| formula | space group | case | functional | remark | result |
|---|---|---|---|---|---|
| ZrRuIrZn | Pmmm | - | r²SCAN | - | B0 206 GPa |
| rhombohedral Hg₂Ga₂Se₃Te | R3m, #160 | at the lattice parameters of In₂Ga₂Se₃Te | rVV10 | - | near-Fermi-level density of states (DOS, window half-width ≈ 0.2 eV) 0.482 states/eV per atom |
| orthorhombic ZnAl₃ | Cmmm, #65 | - | MACE-MPA-0 (machine-learned potential) | - | heat of formation 0.02 eV per atom |
| hexagonal ZrAgIn | P-62m, #189 | - | PBEsol | - | lowest ω_opt(Γ) (< 0 if imaginary) 67.80 cm^-1 |
| zinc-blende GaN | F-43m | S on N's site, in the growth that favours it most | r2SCAN with HSE06 band edges | further charges may be stable | defect formation energy of the 0 charge state for EF at the valence band edge 2.57 eV |
| monoclinic MoRh₂Pt₄ | C2/m, #12 | - | r²SCAN | - | heat of formation -0.21 eV per atom |
| tetragonal Ag₂CdSiSe₄ | I-42m, #121 | - | PET-OMAD-S (machine-learned potential) | - | C44 20.65 GPa; ν_VRH 0.375; longitudinal sound velocity vl (polycrystalline) 3.696 km s⁻¹; shear sound speed (polycrystalline) 1.654 km s⁻¹; Debye temperature derived from elastic moduli 190.1 K |
| monoclinic IrPSeS₃ | C2/m, #12 | - | r2SCAN+rVV10 | - | calculated monolayer energy gap 1.70 eV; calculated minimum direct band gap of the monolayer 1.79 eV; calculated monolayer bandgap with SOC 1.69 eV |
| rhombohedral FeI₃ (iron(III) iodide) | R-3, #148 | - | r2SCAN+rVV10 | - | volume 34.9 Å^3/atom |
| cubic Y₄PdAl₁₂ | Im-3m, #229 | - | r²SCAN | - | Bader partial charge averaged over Y sites 1.38 e; Bader partial charge averaged over Pd sites -2.94 e; Bader partial charge averaged over Al sites -0.22 e |
| triclinic HgGaBr₄ | P-1, #2 | - | PET-OMAD-S+D3(BJ) (machine-learned potential) | - | B0 15 GPa |
| rhombohedral CuZrNS | R-3m, #166 | - | r²SCAN | - | E_hull 43 meV/atom; cohesive energy 5.61 eV per atom; mass density 5.85 g/cm³ |
| Rb6Te2O9 | C2/c | - | r²SCAN | - | electron Fröhlich coupling constant 5.02; electron polaron binding energy Ep 153 meV; polaron mass for electrons 3.0 m_0; Fröhlich coupling constant α for holes 19.8; average energy of the polar longitudinal-optic modes 28 meV |
| β-zinc orthoarsenite | - | - | r²SCAN | - | F_vib(50 K) 62 meV/atom; F_vib(100 K) 60 meV/atom; F_vib(200 K) 47 meV/atom; F_vib(298 K) 27 meV/atom; F_vib(600 K) -72 meV/atom; F_vib(1000 K) -258 meV/atom |
| monoclinic Bi₂STeI₂ | Pm, #6 | ultrathin sheet, 1 ML | PET-OMat-S+D3(BJ) (machine-learned potential) | - | energy of cleavage 0.24 J/m^2 |
| NaSnSbTe3 | P3m1 | - | r2SCAN+rVV10 | - | Bader partial charge averaged over Na sites 0.84 e; Bader partial charge averaged over Sn sites 0.71 e; Bader partial charge averaged over Sb sites 0.67 e; Bader partial charge averaged over Te sites -0.74 e |
| rhombohedral CdZn₄S₄Se | R3m, #160 | - | PET-OMAD-S (machine-learned potential) | without LO-TO splitting | highest optical phonon frequency at Γ 333 cm^-1 |
| Rb₂Se(111)/Ba₃SiO₅(110) stack | - | - | r2SCAN+rVV10 | - | work of interfacial separation 0.75 J/m^2; shortest interfacial contact distance 2.53 Å; potential step due to the interface dipole -0.54 eV |
| monoclinic TiSnSe₂Te₂ | P2/m, #10 | - | r2SCAN+D3(BJ) | - | near-Fermi-level density of states (DOS, window half-width ≈ 0.2 eV) 0.325 states/eV per atom; polycrystalline shear modulus in the Voigt-Reuss-Hill approximation 14.53 GPa; aggregate Young's modulus Y (VRH) 37.67 GPa; ν_VRH 0.296 |
| MnFe3Co2Rh2 | Pn-3m | - | r²SCAN | - | G 102 GPa; Young modulus 260 GPa |
| Ca11Al14O32 | C2 | - | HSE06 | - | ε∞ 2.46; refractive index (RI) 1.57; birefringence Δn 0.010; normal-incidence reflectivity from ε∞ 0.049; electronic polarisability 67.5 Å³ per formula unit |
| rhombohedral CsTcF₆ | R-3m, #166 | - | r²SCAN | - | volume 17.9 Å^3/atom |
| orthorhombic VPtGa | Cmcm, #63 | -4.5% uniaxial deformation along [010], cell otherwise fixed | HSE06 | - | net spin moment 0.00 μB/atom |
| CsCdP3O9 | Pnma | Cd on Cs's site, in the growth that favours it most | r2SCAN with HSE06 band edges | - | defect formation energy with EF halfway between the VBM and CBM 1.37 eV |